DFT results

Compound, Space group, Method, Result
Al₁₂MnDy₄, Im-3m, DFT (PBE), unit-cell volume (34 atoms) 641.9 Å³; volume per atom 18.88 Å³
Al₂Cu₂Ru, P3m1, hybrid DFT (HSE06), cell volume (5 atoms) 72.75 Å³
In2TeSe, R3m, PBE+D3(BJ), unit cell volume (hexagonal axes) 385.2 Å³; number of formula units Z 3; volume per atom 32.10 Å³
Hg₂La₃, I4/mmm, AM05, volume of the conventional unit cell 292.0 Å³; number of atoms in the cell 10
Bi4Ti3O12, I4/mmm, DFT (r2SCAN), unit-cell volume (38 atoms) 475.8 Å³
Al₄InAs₅, C2, r2SCAN+rVV10, volume of the unit cell 946.8 Å³; number of formula units Z 4
AlScLi₂O₄, R-3m, DFT (r2SCAN), cell volume V (hexagonal axes) 535.7 Å³; number of atoms in the cell 48
MgB2H2F6, R-3, DFT (r2SCAN), "unit cell volume (hexagonal axes, 33 atoms) 397.0 Å³"
Pd₄Y₃, R-3, DFT (LDA), "conventional cell volume (hexagonal axes, Z = 6) 810.7 Å³"
MgZnSeTe, R3m, DFT (PBEsol), unit-cell volume (hexagonal axes) 326.8 Å³; number of formula units Z 3
Al₄NiCuRh₆, I4/mmm, DFT (PBEsol), volume of the unit cell (24 atoms) 309.0 Å³
Ti₂HfN₃, P-3m1, DFT (PBE), cell volume (6 atoms) 62.10 Å³